[r2SCAN] tetragonal Mg-Fe-Pd-Ga compound MgFePd4Ga2 (space group #123): G = 28.4 GPa, elastic modulus = 80.3 GPa, Poisson's ratio = 0.41, calculated density = 9.22 g cm⁻³, bulk modulus = 149 GPa, universal anisotropy = 12
[r2SCAN with HSE06 band edges] Cu2InGaS4 (space group I-4), In vacancy, in the growth that favours it most (remark: further charges may be stable): E_f(q = -3, EF = E_VBM) = 4.80 eV
[HSE06] rhombohedral MgCd4S5 (magnesium cadmium sulfide) (space group #160), N dopant on a S site, Wyckoff position 3a (0, 0, 0.35): (2+/+) defect level above the top of the valence band = 0.32 eV, (2+/+) defect level below the bottom of the conduction band = 2.07 eV, (+/-) defect level above the top of the valence band = 0.56 eV, (+/-) defect level below the bottom of the conduction band = 1.83 eV
[HSE06+BSE] monoclinic CsK2Rb2F5 (cesium potassium rubidium fluoride) (space group #12), uniaxial [001] strain of -1%: electron–hole binding energy of the lowest direct excitonic state = 1.299 eV, lowest bright exciton energy = 6.478 eV, refractive index n at 589 nm with electron-hole interaction = 1.498